Crystal	Symmetry	Method	Conventional cell volume [Å³]	Number of atoms in the cell
SrCaB4C4	I422	r2SCAN	226.1	20